First-principles data

Compound  Space group  Case  Theory  Remark  Mean electron mass [electron masses]
Pb₂Mg₆Se₄Te₃S  Fmm2  -  DFT (PBEsol)  -  0.33
CO2-III  Cmce  -  PBEsol+D3  -  1.54
Np₂ZrS₆  C2/m  -  r²SCAN+rVV10  -  19.00
Cs₂LaBiS₄  P2/m  -  r²SCAN+rVV10  -  0.43
C₄H₁₀O₃S  P2₁/c  -  r²SCAN+rVV10  -  1.80
H₃B₃O₆  Pnma  -  r²SCAN+rVV10  -  0.58
SrInMoF₆  P3̄1c  -  r²SCAN+U  -  0.80
Zr₄SnS₁₀  C2/m  -  SCAN+rVV10  -  0.65
MgPTe₃  C2/m  -  r²SCAN+rVV10  -  0.45
C₆H₄S₄  P1̄  under 1 GPa  r²SCAN+rVV10  doubtful  2.46
FrRbK₂OBr₂  I4mm  -  DFT (PBEsol)  -  0.33
TaMnIrAl  F-43m  -  r2SCAN meta-GGA  -  0.28
SrGa₂Se₂S₂  Cccm  -  r²SCAN+rVV10  -  0.44
C₆H₁₁Cl₁₃N₂Zn₆  C2  -  r²SCAN+rVV10  -  0.67
C₂₀H₂₀Cl₂CoN₄O₁₀  P1̄  -  r²SCAN+rVV10  -  2.40
ZnGa₂Te₂S₂  C2  -  r²SCAN+rVV10  -  0.26
LiPdCl₄  P2₁/c  -  r²SCAN+rVV10  -  11.00
SrCuSeF  P4/nmm  -  PBEsol+D3(BJ)  -  0.26
C8Br8O2Te2  P-1  -  DFT-LDA  -  8.56
BaSrZn₂O₂Te₂  P3m1  -  r2SCAN meta-GGA  -  0.22
CsCeTe4  P4/nbm  -  r²SCAN+rVV10  -  1.70
Cs₃ScF₆  Fm3̄m  lattice fixed to that of Cs₃TbF₆  PBEsol+U  -  0.48
C₅H₈IN₃  P2₁/c  -  r²SCAN+rVV10  -  4.70
Na₃(NO₃)(SO₄)·H₂O  P2₁/m  -  r²SCAN+rVV10  -  8.10